Simulation summary

GGA-PBE gives MoNbTa (P3m1) a conventional cell volume (3 atoms) of 51.79 Å³. LDA predicts that GaInTe3 (Cmc21) has a conventional cell volume of 618.2 Å³, a number of atoms in the cell of 20 and a volume per atom of 30.91 Å³.